Simulation summary

In3Ga2AlP6 (Cm) / HSE06@PBE / computed max. energy gap near E_F: 1.531 eV / computed energy of the lowest unoccupied state relative to the highest occupied state: 1.531 eV